Simulation summary

- Mg5ZnS2Te4 (P3m1): DFT-PBEsol conventional cell volume (12 atoms) 343.3 Å³
- Ag3Cu2Al2 (R3m): EAM (force field) conventional cell volume (hexagonal axes) 327.7 Å³, number of formula units Z 3
- Sc7Au2Te2 (Imm2): DFT-r2SCAN conventional cell volume (Z = 2) 507.5 Å³, volume per atom 23.07 Å³
- Cs2RbBiCl6 (Fm-3m): r2SCAN+rVV10 conventional cell volume 1498 Å³, number of formula units Z 4, volume per atom 37.45 Å³
- Cd1 Cu2 S4 (I4₁/a): DFT-r2SCAN conventional cell volume (Z = 4) 509.7 Å³
- Cu1 V1 (P4/mmm): PET-OMat-S (machine-learned potential) conventional cell volume (Z = 1) 25.23 Å³
- Cs2 Pd1 Pt2 Se4 (Fmmm): r2SCAN+rVV10 conventional cell volume (Z = 4) 1024 Å³, volume per atom 28.45 Å³
- Sb2 Se1 Te1 (P3m1): r2SCAN+rVV10 conventional cell volume 361.3 Å³, number of formula units Z 3
- Cs1 H3 Rb2 (P3̄m1): r2SCAN+rVV10 conventional cell volume 166.9 Å³, number of formula units Z 1
- As1 Bi1 Cs4 P2 Sr4 (I4mm): DFT (LDA) conventional cell volume 931.5 Å³, number of formula units Z 2
- Cu2 Li1 S4 V1 (P4̄2m): BLYP conventional cell volume 188.5 Å³, number of formula units Z 1, volume per atom 23.57 Å³
- F6 Mg1 Sn1 (Fm3̄m): MACE-MPA-0 (machine-learned potential) conventional cell volume 515.6 Å³, number of formula units Z 4
- Na1 O2 Y1 (C2/c): DFT-r2SCAN conventional cell volume 434.9 Å³, number of formula units Z 8
- Ca1 Sr3 (P6₃/mmc): DFT-r2SCAN conventional cell volume 426.4 Å³, number of formula units Z 2
- Heusler HfCo₂Ga: DFT-HSE06 (remark: doubtful) conventional cell volume (16 atoms) 235.2 Å³, volume per atom 14.70 Å³
- LuZnSn2 (P4/nmm): PET-OMAD-S (machine-learned potential) conventional cell volume (8 atoms) 174.1 Å³, volume per atom 21.76 Å³
- As5 In4 Sb1 (Imm2): DFT-HSE06 conventional cell volume 595.2 Å³, number of formula units Z 2
- C1 Ir3 Li4 Sn1 (P6₃): DFT-r2SCAN conventional cell volume (18 atoms) 254.3 Å³
- Ba1 Ni1 Pb3 (I4mm): PET-OMat-S (machine-learned potential) conventional cell volume (10 atoms) 289.8 Å³
- Ca2 Pt1 Rh3 (R3̄m): PET-OMat-S (machine-learned potential) conventional cell volume (hexagonal axes) 328.4 Å³, number of formula units Z 3, volume per atom 18.24 Å³
- B2 RhGa (Pm-3m): DFT (LDA) conventional cell volume 26.46 Å³, number of formula units Z 1
- Be1 Ge2 N4 Zn1 (Ama2): DFT-PBEsol (remark: doubtful: it relaxed to a cell whose proportions differ from the given one's by over 8%) conventional cell volume (32 atoms) 332.0 Å³
- Al1 La1 Pd1 Zn2 (Imm2): BEEF-vdW conventional cell volume 204.5 Å³, number of atoms in the cell 10
- ordered Ta₀.₅Nb₀.₅Rh₃ (P4/mmm): MS1 conventional cell volume 114.5 Å³, number of atoms in the cell 8
- As3 Ga2 In2 N1 (P3m1): SevenNet-0 (machine-learned potential) conventional cell volume 187.1 Å³, number of formula units Z 1
- Ga1 In3 P1 Sb3 (Amm2): PET-MAD-S 1.6+D3(BJ) (machine-learned potential) conventional cell volume 487.3 Å³, number of atoms in the cell 16
- Ba1 O8 Ti1 V2 (C2/m): DFT-r2SCAN conventional cell volume 368.1 Å³, number of formula units Z 2
- Pt2WGa (Fm-3m): WC conventional cell volume 246.9 Å³, number of formula units Z 4
- BaPbTiSnO6 (Imm2): SevenNet-l3i5 (machine-learned potential) conventional cell volume 308.7 Å³, number of atoms in the cell 20
- Ba2ZnGa2 (Immm): DFT-r2SCAN conventional cell volume 305.9 Å³, number of atoms in the cell 10
- MgCdNp2O8 (Cmmm): DFT-r2SCAN conventional cell volume 316.1 Å³, number of formula units Z 2
- Au1 Cl1 Rb2 (Fm3̄m): DFT-PBEsol conventional cell volume (Z = 4) 506.5 Å³